At the DFT (r2SCAN) level, Y2Rh9B6 (P6/mmm) shows a λ⟨ω²⟩ (r2SCAN, with any SOC correction) of 203 meV² and a logarithmic moment ω_log of the Eliashberg spectral function at the r2SCAN level, after any spin-orbit correction of 22.9 meV.